crystal, symmetry, system, method, remark, result
tetragonal Bi2LuO4I, No. 123, electrons as charge carriers, HSE06 + spin-orbit coupling, -, Seebeck coefficient at 600 K and a carrier concentration of 1e+18 cm⁻³ -420 μV K⁻¹; Seebeck coefficient at 600 K and a carrier concentration of 1e+19 cm⁻³ -228 μV K⁻¹; Seebeck coefficient at 600 K and a carrier concentration of 1e+20 cm⁻³ -79 μV K⁻¹
B2 AgF, -, valence-band holes, HSE06 + spin-orbit coupling, -, Seebeck coefficient at 600 K and a carrier concentration of 1e+18 cm⁻³ 841 μV K⁻¹; Seebeck coefficient at 600 K and a carrier concentration of 1e+19 cm⁻³ 643 μV K⁻¹; Seebeck coefficient at 600 K and a carrier concentration of 1e+20 cm⁻³ 445 μV K⁻¹; Seebeck coefficient at 600 K and a carrier concentration of 1e+21 cm⁻³ 254 μV K⁻¹
monoclinic LaAs2P, No. 6, valence-band holes, HSE06 + spin-orbit coupling, -, Seebeck coefficient at 600 K and a carrier concentration of 1e+18 cm⁻³ 12 μV K⁻¹; Seebeck coefficient at 600 K and a carrier concentration of 1e+19 cm⁻³ 65 μV K⁻¹; Seebeck coefficient at 600 K and a carrier concentration of 1e+20 cm⁻³ 160 μV K⁻¹; Seebeck coefficient at 600 K and a carrier concentration of 1e+21 cm⁻³ 95 μV K⁻¹
rhombohedral indium phosphide InP3, No. 166, electrons as charge carriers, r2SCAN + spin-orbit coupling, "The undoped crystal's own electrons and holes change the coefficient by 10 μV/K or more up to 10²⁰ per cm³ at 300 K, up to 10²⁰ at 600 K and up to 10²⁰ at 900 K, and the second set's often at heavier doping and lower temperature too. Those values, of which some even have their sign reversed, hang on the overlap, and on giving electrons and holes the same relaxation time. r2SCAN can close a real gap. HSE06 gives these bands no gap", Seebeck coefficient at 600 K and a carrier concentration of 1e+18 cm⁻³ 23 μV K⁻¹; Seebeck coefficient at 600 K and a carrier concentration of 1e+19 cm⁻³ 22 μV K⁻¹; Seebeck coefficient at 600 K and a carrier concentration of 1e+20 cm⁻³ 18 μV K⁻¹; Seebeck coefficient at 600 K and a carrier concentration of 1e+21 cm⁻³ -21 μV K⁻¹
monoclinic bismuth sulfide BiS2, No. 4, valence-band holes, HSE06 + spin-orbit coupling, -, Seebeck coefficient at 600 K and a carrier concentration of 1e+18 cm⁻³ 682 μV K⁻¹; Seebeck coefficient at 600 K and a carrier concentration of 1e+19 cm⁻³ 484 μV K⁻¹; Seebeck coefficient at 600 K and a carrier concentration of 1e+20 cm⁻³ 290 μV K⁻¹; Seebeck coefficient at 600 K and a carrier concentration of 1e+21 cm⁻³ 113 μV K⁻¹
ZnInGaSe3S, P1, holes, HSE06 + spin-orbit coupling, -, Seebeck coefficient at 600 K and a carrier concentration of 1e+18 cm⁻³ 641 μV K⁻¹; Seebeck coefficient at 600 K and a carrier concentration of 1e+19 cm⁻³ 445 μV K⁻¹; Seebeck coefficient at 600 K and a carrier concentration of 1e+20 cm⁻³ 263 μV K⁻¹; Seebeck coefficient at 600 K and a carrier concentration of 1e+21 cm⁻³ 116 μV K⁻¹
ilmenite-type SnMgO3, No. 148, valence-band holes, r2SCAN + spin-orbit coupling, -, Seebeck coefficient at 600 K and a carrier concentration of 1e+18 cm⁻³ 849 μV K⁻¹; Seebeck coefficient at 600 K and a carrier concentration of 1e+19 cm⁻³ 650 μV K⁻¹; Seebeck coefficient at 600 K and a carrier concentration of 1e+20 cm⁻³ 452 μV K⁻¹; Seebeck coefficient at 600 K and a carrier concentration of 1e+21 cm⁻³ 258 μV K⁻¹
cubic Ba2NaIO6, No. 225, electrons as charge carriers, HSE06 + spin-orbit coupling, -, Seebeck coefficient at 600 K and a carrier concentration of 1e+18 cm⁻³ -492 μV K⁻¹; Seebeck coefficient at 600 K and a carrier concentration of 1e+19 cm⁻³ -297 μV K⁻¹; Seebeck coefficient at 600 K and a carrier concentration of 1e+20 cm⁻³ -124 μV K⁻¹
AgReO4, I41/a, electrons, r2SCAN + spin-orbit coupling, -, Seebeck coefficient at 600 K and a carrier concentration of 1e+18 cm⁻³ -668 μV K⁻¹; Seebeck coefficient at 600 K and a carrier concentration of 1e+19 cm⁻³ -470 μV K⁻¹; Seebeck coefficient at 600 K and a carrier concentration of 1e+20 cm⁻³ -275 μV K⁻¹; Seebeck coefficient at 600 K and a carrier concentration of 1e+21 cm⁻³ -102 μV K⁻¹
tetragonal SnGa4Sb2Te, No. 121, electrons as charge carriers, HSE06 + spin-orbit coupling, -, Seebeck coefficient at 600 K and a carrier concentration of 1e+18 cm⁻³ -361 μV K⁻¹; Seebeck coefficient at 600 K and a carrier concentration of 1e+19 cm⁻³ -240 μV K⁻¹; Seebeck coefficient at 600 K and a carrier concentration of 1e+20 cm⁻³ -140 μV K⁻¹
Zn2Mo3O8, P63mc, electrons, r2SCAN+U + spin-orbit coupling, "The electrons are so heavy that they may hop rather than move in bands, which the calculation assumes", Seebeck coefficient at 600 K and a carrier concentration of 1e+18 cm⁻³ -832 μV K⁻¹; Seebeck coefficient at 600 K and a carrier concentration of 1e+19 cm⁻³ -634 μV K⁻¹; Seebeck coefficient at 600 K and a carrier concentration of 1e+20 cm⁻³ -435 μV K⁻¹; Seebeck coefficient at 600 K and a carrier concentration of 1e+21 cm⁻³ -233 μV K⁻¹
triclinic K2CdCr2O8·2H2O, No. 2, electrons as charge carriers, HSE06 + spin-orbit coupling, -, Seebeck coefficient at 600 K and a carrier concentration of 1e+18 cm⁻³ -762 μV K⁻¹; Seebeck coefficient at 600 K and a carrier concentration of 1e+19 cm⁻³ -564 μV K⁻¹; Seebeck coefficient at 600 K and a carrier concentration of 1e+20 cm⁻³ -366 μV K⁻¹; Seebeck coefficient at 600 K and a carrier concentration of 1e+21 cm⁻³ -169 μV K⁻¹
IrSb2, P21/c, holes, r2SCAN + spin-orbit coupling, "The undoped crystal's own electrons and holes change the coefficient by 10 μV/K or more up to 10¹⁸ per cm³ at 600 K and up to 10¹⁹ at 900 K, and the second set's often at heavier doping and lower temperature too. Those values hang on the gap, and on giving electrons and holes the same relaxation time. HSE06 gives these bands a gap of 0.81 eV", Seebeck coefficient at 600 K and a carrier concentration of 1e+18 cm⁻³ 465 μV K⁻¹; Seebeck coefficient at 600 K and a carrier concentration of 1e+19 cm⁻³ 423 μV K⁻¹; Seebeck coefficient at 600 K and a carrier concentration of 1e+20 cm⁻³ 233 μV K⁻¹; Seebeck coefficient at 600 K and a carrier concentration of 1e+21 cm⁻³ 88 μV K⁻¹
ErP, Fm-3m, holes, HSE06, -, Seebeck coefficient at 600 K and a carrier concentration of 1e+18 cm⁻³ -10 μV K⁻¹; Seebeck coefficient at 600 K and a carrier concentration of 1e+19 cm⁻³ -10 μV K⁻¹; Seebeck coefficient at 600 K and a carrier concentration of 1e+20 cm⁻³ -7 μV K⁻¹; Seebeck coefficient at 600 K and a carrier concentration of 1e+21 cm⁻³ 26 μV K⁻¹
orthorhombic zirconium oxide ZrO2, No. 29, electrons as charge carriers, HSE06 + spin-orbit coupling, -, Seebeck coefficient at 600 K and a carrier concentration of 1e+18 cm⁻³ -816 μV K⁻¹; Seebeck coefficient at 600 K and a carrier concentration of 1e+19 cm⁻³ -617 μV K⁻¹; Seebeck coefficient at 600 K and a carrier concentration of 1e+20 cm⁻³ -419 μV K⁻¹; Seebeck coefficient at 600 K and a carrier concentration of 1e+21 cm⁻³ -224 μV K⁻¹
hexagonal yttrium silver silicide YAgSi, No. 189, electrons as charge carriers, HSE06 + spin-orbit coupling, -, Seebeck coefficient at 600 K and a carrier concentration of 1e+18 cm⁻³ -21 μV K⁻¹; Seebeck coefficient at 600 K and a carrier concentration of 1e+19 cm⁻³ -22 μV K⁻¹; Seebeck coefficient at 600 K and a carrier concentration of 1e+20 cm⁻³ -29 μV K⁻¹; Seebeck coefficient at 600 K and a carrier concentration of 1e+21 cm⁻³ -32 μV K⁻¹
monoclinic YCd4O10B3, No. 8, valence-band holes, r2SCAN + spin-orbit coupling, -, Seebeck coefficient at 600 K and a carrier concentration of 1e+18 cm⁻³ 739 μV K⁻¹; Seebeck coefficient at 600 K and a carrier concentration of 1e+19 cm⁻³ 540 μV K⁻¹; Seebeck coefficient at 600 K and a carrier concentration of 1e+20 cm⁻³ 343 μV K⁻¹; Seebeck coefficient at 600 K and a carrier concentration of 1e+21 cm⁻³ 156 μV K⁻¹
hexagonal lutetium platinum boride LuPt2B, No. 180, electrons as charge carriers, HSE06 + spin-orbit coupling, -, Seebeck coefficient at 600 K and a carrier concentration of 1e+18 cm⁻³ 15 μV K⁻¹; Seebeck coefficient at 600 K and a carrier concentration of 1e+19 cm⁻³ 15 μV K⁻¹; Seebeck coefficient at 600 K and a carrier concentration of 1e+20 cm⁻³ 9 μV K⁻¹; Seebeck coefficient at 600 K and a carrier concentration of 1e+21 cm⁻³ -51 μV K⁻¹
orthorhombic Hf2N2S, No. 71, valence-band holes, r2SCAN + spin-orbit coupling, -, Seebeck coefficient at 600 K and a carrier concentration of 1e+18 cm⁻³ 580 μV K⁻¹; Seebeck coefficient at 600 K and a carrier concentration of 1e+19 cm⁻³ 383 μV K⁻¹; Seebeck coefficient at 600 K and a carrier concentration of 1e+20 cm⁻³ 194 μV K⁻¹; Seebeck coefficient at 600 K and a carrier concentration of 1e+21 cm⁻³ 45 μV K⁻¹
orthorhombic GaSnO4B, No. 62, electrons as charge carriers, r2SCAN + spin-orbit coupling, -, Seebeck coefficient at 600 K and a carrier concentration of 1e+18 cm⁻³ -733 μV K⁻¹; Seebeck coefficient at 600 K and a carrier concentration of 1e+19 cm⁻³ -535 μV K⁻¹; Seebeck coefficient at 600 K and a carrier concentration of 1e+20 cm⁻³ -336 μV K⁻¹; Seebeck coefficient at 600 K and a carrier concentration of 1e+21 cm⁻³ -139 μV K⁻¹
Li4Ca3Si2N6, C2/m, holes, HSE06 + spin-orbit coupling, -, Seebeck coefficient at 600 K and a carrier concentration of 1e+18 cm⁻³ 667 μV K⁻¹; Seebeck coefficient at 600 K and a carrier concentration of 1e+19 cm⁻³ 469 μV K⁻¹; Seebeck coefficient at 600 K and a carrier concentration of 1e+20 cm⁻³ 274 μV K⁻¹; Seebeck coefficient at 600 K and a carrier concentration of 1e+21 cm⁻³ 97 μV K⁻¹
rhombohedral SnGeO3, No. 148, valence-band holes, HSE06 + spin-orbit coupling, -, Seebeck coefficient at 600 K and a carrier concentration of 1e+18 cm⁻³ 496 μV K⁻¹; Seebeck coefficient at 600 K and a carrier concentration of 1e+19 cm⁻³ 301 μV K⁻¹; Seebeck coefficient at 600 K and a carrier concentration of 1e+20 cm⁻³ 127 μV K⁻¹
La3GaO6, Cmc21, electrons, HSE06 + spin-orbit coupling, -, Seebeck coefficient at 600 K and a carrier concentration of 1e+18 cm⁻³ -508 μV K⁻¹; Seebeck coefficient at 600 K and a carrier concentration of 1e+19 cm⁻³ -312 μV K⁻¹; Seebeck coefficient at 600 K and a carrier concentration of 1e+20 cm⁻³ -135 μV K⁻¹; Seebeck coefficient at 600 K and a carrier concentration of 1e+21 cm⁻³ -41 μV K⁻¹
tetragonal CoMg2H5, -, valence-band holes, HSE06 + spin-orbit coupling, -, Seebeck coefficient at 600 K and a carrier concentration of 1e+18 cm⁻³ 668 μV K⁻¹; Seebeck coefficient at 600 K and a carrier concentration of 1e+19 cm⁻³ 470 μV K⁻¹; Seebeck coefficient at 600 K and a carrier concentration of 1e+20 cm⁻³ 274 μV K⁻¹; Seebeck coefficient at 600 K and a carrier concentration of 1e+21 cm⁻³ 102 μV K⁻¹
CrB-type SrGe, -, valence-band holes, r2SCAN + spin-orbit coupling, "The undoped crystal's own electrons and holes change the coefficient by 10 μV/K or more up to 10²¹ per cm³ at 300 K, up to 10²¹ at 600 K and up to 10²¹ at 900 K, and the second set's often at heavier doping and lower temperature too. Those values, of which some even have their sign reversed, hang on the overlap, and on giving electrons and holes the same relaxation time. r2SCAN can close a real gap", Seebeck coefficient at 600 K and a carrier concentration of 1e+18 cm⁻³ -8 μV K⁻¹; Seebeck coefficient at 600 K and a carrier concentration of 1e+19 cm⁻³ -8 μV K⁻¹; Seebeck coefficient at 600 K and a carrier concentration of 1e+20 cm⁻³ -8 μV K⁻¹; Seebeck coefficient at 600 K and a carrier concentration of 1e+21 cm⁻³ -8 μV K⁻¹
monoclinic bismuth tantalum oxide BiTa3O9, No. 11, electrons as charge carriers, HSE06 + spin-orbit coupling, -, Seebeck coefficient at 600 K and a carrier concentration of 1e+18 cm⁻³ -781 μV K⁻¹; Seebeck coefficient at 600 K and a carrier concentration of 1e+19 cm⁻³ -583 μV K⁻¹; Seebeck coefficient at 600 K and a carrier concentration of 1e+20 cm⁻³ -385 μV K⁻¹; Seebeck coefficient at 600 K and a carrier concentration of 1e+21 cm⁻³ -190 μV K⁻¹
monoclinic silver gold sulfide AgAuS, No. 11, electrons as charge carriers, r2SCAN + spin-orbit coupling, "The undoped crystal's own electrons and holes change the coefficient by 10 μV/K or more up to 10¹⁸ per cm³ at 600 K and up to 10¹⁹ at 900 K, and the second set's often at heavier doping and lower temperature too. Those values hang on the gap, and on giving electrons and holes the same relaxation time. r2SCAN usually makes a gap too narrow. HSE06 gives these bands a gap of 0.75 eV", Seebeck coefficient at 600 K and a carrier concentration of 1e+18 cm⁻³ -299 μV K⁻¹; Seebeck coefficient at 600 K and a carrier concentration of 1e+19 cm⁻³ -190 μV K⁻¹; Seebeck coefficient at 600 K and a carrier concentration of 1e+20 cm⁻³ -66 μV K⁻¹
1:2 ordered perovskite Ta2MgBa3O9, -, valence-band holes, r2SCAN + spin-orbit coupling, -, Seebeck coefficient at 600 K and a carrier concentration of 1e+18 cm⁻³ 809 μV K⁻¹; Seebeck coefficient at 600 K and a carrier concentration of 1e+19 cm⁻³ 611 μV K⁻¹; Seebeck coefficient at 600 K and a carrier concentration of 1e+20 cm⁻³ 412 μV K⁻¹; Seebeck coefficient at 600 K and a carrier concentration of 1e+21 cm⁻³ 215 μV K⁻¹
AgBi2RhO6, R3, holes, HSE06 + spin-orbit coupling, -, Seebeck coefficient at 600 K and a carrier concentration of 1e+18 cm⁻³ 726 μV K⁻¹; Seebeck coefficient at 600 K and a carrier concentration of 1e+19 cm⁻³ 568 μV K⁻¹; Seebeck coefficient at 600 K and a carrier concentration of 1e+20 cm⁻³ 371 μV K⁻¹; Seebeck coefficient at 600 K and a carrier concentration of 1e+21 cm⁻³ 177 μV K⁻¹
Cu2BeSiTe4, I-42m, holes, HSE06 + spin-orbit coupling, -, Seebeck coefficient at 600 K and a carrier concentration of 1e+18 cm⁻³ 489 μV K⁻¹; Seebeck coefficient at 600 K and a carrier concentration of 1e+19 cm⁻³ 304 μV K⁻¹; Seebeck coefficient at 600 K and a carrier concentration of 1e+20 cm⁻³ 156 μV K⁻¹; Seebeck coefficient at 600 K and a carrier concentration of 1e+21 cm⁻³ 61 μV K⁻¹
rhombohedral silver cobalt sulfide AgCoS2, No. 166, electrons as charge carriers, r2SCAN + spin-orbit coupling, "The undoped crystal's own electrons and holes change the coefficient by 10 μV/K or more up to 10¹⁸ per cm³ at 600 K and up to 10¹⁹ at 900 K, and the second set's often at heavier doping and lower temperature too. Those values hang on the gap, and on giving electrons and holes the same relaxation time. r2SCAN usually makes a gap too narrow. HSE06 gives these bands a gap of 1.23 eV", Seebeck coefficient at 600 K and a carrier concentration of 1e+18 cm⁻³ -526 μV K⁻¹; Seebeck coefficient at 600 K and a carrier concentration of 1e+19 cm⁻³ -450 μV K⁻¹; Seebeck coefficient at 600 K and a carrier concentration of 1e+20 cm⁻³ -260 μV K⁻¹; Seebeck coefficient at 600 K and a carrier concentration of 1e+21 cm⁻³ -112 μV K⁻¹
Sr3Al2Ge2, Immm, holes, r2SCAN + spin-orbit coupling, "The undoped crystal's own electrons and holes change the coefficient by 10 μV/K or more up to 10²¹ per cm³ at 300 K, up to 10²¹ at 600 K and up to 10²¹ at 900 K, and the second set's often at heavier doping and lower temperature too. Those values, of which some even have their sign reversed, hang on the overlap, and on giving electrons and holes the same relaxation time. r2SCAN can close a real gap. HSE06 gives these bands no gap", Seebeck coefficient at 600 K and a carrier concentration of 1e+18 cm⁻³ -5 μV K⁻¹; Seebeck coefficient at 600 K and a carrier concentration of 1e+19 cm⁻³ -5 μV K⁻¹; Seebeck coefficient at 600 K and a carrier concentration of 1e+20 cm⁻³ -5 μV K⁻¹; Seebeck coefficient at 600 K and a carrier concentration of 1e+21 cm⁻³ -10 μV K⁻¹